First-principles data

compound  space group  theory  result
rhombohedral Bi$_2$Pb$_3$Po$_2$S$_4$  R$\bar{3}$m, #166  r²SCAN+rVV10  field gradient Vzz (Bi) 0.31 ×10²¹ V/m²; field gradient's asymmetry (Bi) 0.00; quadrupole coupling size (Bi) 3.17 MHz; highest NQR line (Bi) 0.529 MHz; field gradient Vzz (Po) 14.0 ×10²¹ V/m²; field gradient's asymmetry (Po) 0.00
weberite-type InNiNa$_2$F$_7$  Pnma, #62  r²SCAN+U  field gradient Vzz (Ni) -0.69 ×10²¹ V/m²; field gradient's asymmetry (Ni) 0.84; quadrupole coupling size (Ni) 2.70 MHz; highest NQR line (Ni) 1.50 MHz; field gradient Vzz (In) 7.08 ×10²¹ V/m²; field gradient's asymmetry (In) 0.96
CaCu6Al5  Fddd  DFT (r2SCAN)  field gradient Vzz (Ca) 1.53 ×10²¹ V/m²; field gradient's asymmetry (Ca) 0.31; quadrupole coupling size (Ca) 1.51 MHz; highest NQR line (Ca) 0.321 MHz
C12H8AgN3O5  P-1  r²SCAN+rVV10  field gradient Vzz (Ag) 11.8 ×10²¹ V/m²; field gradient's asymmetry (Ag) 0.82